Q: What does r2SCAN meta-GGA give for orthorhombic La$_3$Pd$_2$Ga$_2$ [Pbcm]?
A: The electric field gradient V$_{zz}$ at Pd is 17.9 ×10²¹ V/m², the EFG asymmetry (Pd) is 0.12, the size of the Pd NMR quadrupolar coupling C$_Q$ is 286 MHz and the highest Pd NQR frequency is 85.5 MHz.

Q: What does r2SCAN meta-GGA give for orthorhombic TiIrO$_4$ [Cmmm]?
A: The electric field gradient V$_{zz}$ at Ti is 2.59 ×10²¹ V/m², the EFG asymmetry (Ti) is 0.20, the size of the Ti NMR quadrupolar coupling C$_Q$ is 15.5 MHz and the highest Ti NQR frequency is 3.30 MHz.

Task: estimate the r2SCAN meta-GGA result for hexagonal BaAlSi [P-6m2].
Answer: electric field gradient V$_{zz}$ at Ba -1.34 ×10²¹ V/m², EFG asymmetry (Ba) 0.00, size of the Ba NMR quadrupolar coupling C$_Q$ 7.62 MHz, highest Ba NQR frequency 3.81 MHz, electric field gradient V$_{zz}$ at Al 0.48 ×10²¹ V/m² and EFG asymmetry (Al) 0.00

Task: estimate the r2SCAN meta-GGA result for hexagonal Sc$_2$Ga [P6$_3$/mmc].
Answer: electric field gradient V$_{zz}$ at Ga 2.44 ×10²¹ V/m², EFG asymmetry (Ga) 0.01, size of the Ga NMR quadrupolar coupling C$_Q$ 10.1 MHz and highest Ga NQR frequency 5.05 MHz

Task: estimate the r2SCAN+U result for monoclinic SnMoO$_2$ [P2/c].
Answer: electric field gradient V$_{zz}$ at Sn 13.2 ×10²¹ V/m², EFG asymmetry (Sn) 0.09, electric field gradient V$_{zz}$ at Mo 3.87 ×10²¹ V/m², EFG asymmetry (Mo) 0.22, size of the Mo NMR quadrupolar coupling C$_Q$ 2.06 MHz and highest Mo NQR frequency 0.611 MHz

Task: estimate the r2SCAN meta-GGA result for orthorhombic SrNbH$_5$ [Pnnm].
Answer: electric field gradient V$_{zz}$ at Sr -3.44 ×10²¹ V/m², EFG asymmetry (Sr) 0.66, size of the Sr NMR quadrupolar coupling C$_Q$ 25.4 MHz, highest Sr NQR frequency 4.07 MHz, electric field gradient V$_{zz}$ at Nb -4.71 ×10²¹ V/m² and EFG asymmetry (Nb) 0.20

Q: What does r2SCAN meta-GGA give for ZnIn6Bi [C2/m]?
A: The electric field gradient V$_{zz}$ at Zn is -1.30 ×10²¹ V/m², the EFG asymmetry (Zn) is 0.37, the size of the Zn NMR quadrupolar coupling C$_Q$ is 3.82 MHz, the highest Zn NQR frequency is 1.12 MHz, the electric field gradient V$_{zz}$ at Bi is -14.7 ×10²¹ V/m² and the EFG asymmetry (Bi) is 0.53.

Q: What does r2SCAN meta-GGA give for tetragonal Y$_8$AgGe$_5$ [I-4]?
A: The electric field gradient V$_{zz}$ at Ag is -15.5 ×10²¹ V/m² and the EFG asymmetry (Ag) is 0.00.

Task: estimate the r2SCAN+rVV10 result for C12H12N4O2S [P-1].
Answer: electric field gradient V$_{zz}$ at S 19.1 ×10²¹ V/m², EFG asymmetry (S) 0.80, size of the S NMR quadrupolar coupling C$_Q$ 32.1 MHz and highest S NQR frequency 17.7 MHz

Task: estimate the r2SCAN+rVV10 result for ZnIn2Te2Se2 [P1].
Answer: electric field gradient V$_{zz}$ at Zn -0.82 ×10²¹ V/m², EFG asymmetry (Zn) 0.67, size of the Zn NMR quadrupolar coupling C$_Q$ 2.41 MHz and highest Zn NQR frequency 0.673 MHz

Q: What does r2SCAN meta-GGA give for tetragonal TiNbMn$_2$ [P4/mmm]?
A: The electric field gradient V$_{zz}$ at Ti is -0.29 ×10²¹ V/m², the EFG asymmetry (Ti) is 0.00, the size of the Ti NMR quadrupolar coupling C$_Q$ is 1.71 MHz, the highest Ti NQR frequency is 0.367 MHz, the electric field gradient V$_{zz}$ at Nb is 0.29 ×10²¹ V/m² and the EFG asymmetry (Nb) is 0.00.

Q: What does r2SCAN meta-GGA give for Y2ZnC [P63/mmc]?
A: The electric field gradient V$_{zz}$ at C is 0.49 ×10²¹ V/m² and the EFG asymmetry (C) is 0.00.

Task: estimate the r2SCAN+rVV10 result for Mg2CdZnSe4 [I-42m].
Answer: electric field gradient V$_{zz}$ at Zn -0.44 ×10²¹ V/m², EFG asymmetry (Zn) 0.00, size of the Zn NMR quadrupolar coupling C$_Q$ 1.31 MHz, highest Zn NQR frequency 0.393 MHz, electric field gradient V$_{zz}$ at Se 7.78 ×10²¹ V/m² and EFG asymmetry (Se) 0.99

Task: estimate the r2SCAN meta-GGA result for orthorhombic In$_3$Sn$_2$ [Immm].
Answer: electric field gradient V$_{zz}$ at Sn 4.00 ×10²¹ V/m² and EFG asymmetry (Sn) 0.07

Q: What does r2SCAN meta-GGA give for Na2MnRh2S6 [C2/m]?
A: The electric field gradient V$_{zz}$ at Na is -0.36 ×10²¹ V/m², the EFG asymmetry (Na) is 0.20, the size of the Na NMR quadrupolar coupling C$_Q$ is 0.901 MHz, the highest Na NQR frequency is 0.454 MHz, the electric field gradient V$_{zz}$ at Mn is 1.96 ×10²¹ V/m² and the EFG asymmetry (Mn) is 0.93.

Q: What does r2SCAN+rVV10 give for orthorhombic AgCuGe$_2$Te$_4$ [Fmm2]?
A: The electric field gradient V$_{zz}$ at Ge is 2.59 ×10²¹ V/m², the EFG asymmetry (Ge) is 0.01, the size of the Ge NMR quadrupolar coupling C$_Q$ is 12.3 MHz and the highest Ge NQR frequency is 2.05 MHz.